First-principles data

compound; symmetry; theory; HSE06 birefringence at 193 nm; index of refraction at λ = 193 nm (HSE06)
TiSnO4; Cmmm; HSE06; 0.227; 2.16